First-principles data

| compound | symmetry | theory | volume of the unit cell (8 atoms) [Å³] |
|---|---|---|---|
| aluminum telluride AlTe | Fm-3m | HSE06 hybrid DFT | 196.1 |